{"compound": "AuCrSe₂", "space_group": "P3̄m1", "method": "DFT (PBE)", "unit cell volume (4 atoms) [Å³]": 79.83}
{"compound": "Cd3(SH)S2Cl", "space_group": "P21/m", "method": "r2SCAN+rVV10", "unit cell volume (16 atoms) [Å³]": 373.6}
{"compound": "Hf₂TiVN", "space_group": "P4/mmm", "method": "hybrid DFT (HSE06)", "unit cell volume [Å³]": 79.26, "number of formula units Z": 1, "volume per atom [Å³]": 15.85}
{"compound": "Sc2InGaO6", "space_group": "R3", "method": "PET-OMat-S (machine-learned potential)", "unit cell volume (hexagonal axes) [Å³]": 352.8, "number of formula units Z": 3}